Calculated properties

We ran r²SCAN on the CsTaTe3(10-10) surface in P6_3/mmc (film 6.9 angstroms in thickness) (remark: doubtful: it includes the strain energy of another functional's geometry) and found that its surface energy is 0.09 J/m2.